Calculations on BaCu3Ru4O12 (Im-3) with LAK (remark: another spin order may be lower) yield a total magnetic moment of 8.01 μB/formula unit.
Calculations on N$_3$PW (P31m) with r2SCAN meta-GGA (remark: the magnetic order is undecided) yield a total spin moment per formula unit of 0.55 μB.
Calculations on C8H20Br2CoO6 (P-1) with r2SCAN+rVV10 yield a total magnetic moment of 3.00 μB/formula unit.
Calculations on Co$_8$Sn (I4/mmm) with PBEsol+SOC yield a total spin moment of 11.63 μB/formula unit.
With r2SCAN meta-GGA, we obtain for Sr3Pb2Ti6SnO18 (Cm) a net moment of 0.00 μB per formula unit.
With r2SCAN meta-GGA, we obtain for Hf$_2$O$_5$Pu$_2$S$_2$ (I4/mmm) a total magnetic moment of 10.00 μB/formula unit.
Calculations on AlMgN$_3$Sr$_2$ (P6$_3$mc) with r2SCAN meta-GGA yield a total spin moment per formula unit of 0.00 μB.
Calculations on Mn5Si3-type Si$_3$Ti$_5$ with RPBE yield a total magnetic moment per formula unit of 0.00 μB.
With GGA-PBE, we obtain for MnMoGe2 (P21) (remark: another spin order may be lower) a net magnetic moment of 2.53 μB/formula unit.
Calculations on B$_2$N$_4$ScY (R-3m) with r2SCAN meta-GGA yield a magnetic moment of 0.00 μB per formula unit.
With r2SCAN+rVV10, we obtain for CoFeCl6 (P2/m) a total spin moment of 0.00 μB/formula unit.
Calculations on Mo$_6$S$_3$Te$_3$Tl$_2$ (P-6) with r2SCAN meta-GGA yield a total spin moment of 0.00 μB/formula unit.
Calculations on CrMn$_2$S$_6$Sb (Cm) with r2SCAN+rVV10 (remark: the magnetic order is undecided) yield a total magnetic moment per formula unit of 11.0 μB.
Calculations on Cr3Hf2ZrN6 (Amm2) with GGA-PBE (remark: another spin order may be lower) yield a total spin moment per formula unit of 8.05 μB.
Calculations on N$_4$Ti$_4$V (I4/m) with r2SCAN meta-GGA yield a magnetic moment per formula unit of 1.40 μB.
Calculations on FeF4 (Fdd2) with r2SCAN+U yield a magnetic moment of 0.00 μB/formula unit.
Calculations on TlSe-type InSe$_2$Tl with HSEsol yield a magnetic moment per formula unit of 0.00 μB.
With DFT-LDA, we obtain for B2 AuTi (remark: doubtful) a total magnetic moment of 0.00 μB per formula unit.
With SCAN, we obtain for NbVF6 (Fm-3m) (remark: not the ground state) a total magnetic moment of 1.93 μB per formula unit.
Calculations on CoPd4Ni4 (I4/mmm) with r2SCAN+rVV10 yield a net moment of 6.63 μB/formula unit.
With HSE06+D3(BJ), we obtain for Pt$_2$S$_4$Te$_2$V (C2/m) (remark: another spin order may be lower) a magnetic moment per formula unit of 1.68 μB.
With BEEF-vdW, we obtain for AgFe$_2$GaTe$_4$ (Aem2) (remark: not the ground state) a net magnetic moment of 6.54 μB per formula unit.
With GGA-PBE, we obtain for Ga$_2$Nb$_2$Sc (P4/nmm) a net moment of 0.00 μB/formula unit.
Calculations on AgAs$_{26}$IIn$_{26}$ (R3m) with GGA-PBEsol yield a magnetic moment of 0.00 μB per formula unit.
With optB86b-vdW, we obtain for Cl$_2$O$_2$S (Fdd2) a net moment of 0.00 μB per formula unit.
Calculations on Fe$_2$GeNi$_3$O$_8$ (P6$_3$mc) with r2SCAN meta-GGA (remark: another spin order may be lower) yield a total magnetic moment per formula unit of 4.00 μB.
Calculations on Al$_2$BaMn$_2$ (I4/mmm) with HSE12 yield a total magnetic moment of 0.00 μB per formula unit.
With r2SCAN meta-GGA, we obtain for Ba$_2$CoGe$_4$Ni$_4$ (C2/m) (remark: the magnetic order is undecided) a net magnetic moment of 1.68 μB/formula unit.
With PBE+U, we obtain for FeZrO3 (R3c) a total spin moment of 0.00 μB/formula unit.
With r2SCAN meta-GGA, we obtain for CuPtS$_2$ (Pmna) a magnetic moment of 0.00 μB per formula unit.
Calculations on HgMnS$_2$ (R3m) with r2SCAN meta-GGA yield a total spin moment of 0.00 μB/formula unit.
Calculations on As$_4$La$_3$ (I-43d) with r2SCAN meta-GGA yield a total spin moment of 0.00 μB per formula unit.